DFT results

According to r2SCAN, Ba12Au5In in Immm has a net magnetization of 0.00 μB/atom.

At the r2SCAN level, ThGa4 in P6/mmm shows a net magnetization of 0.00 μB/atom.

At the r2SCAN level, Mn3Cu4Ge2 in P-62m shows a net magnetization of 1.19 μB/atom.

At the r2SCAN level, FeRh2B in Pnma shows a net magnetization of 1.07 μB/atom.